LuInN2 [I41/amd] by PET-OMAD-S+D3(BJ) (machine-learned potential) (remark: without LO-TO splitting) => highest-frequency Γ mode without LO–TO splitting 519 cm-1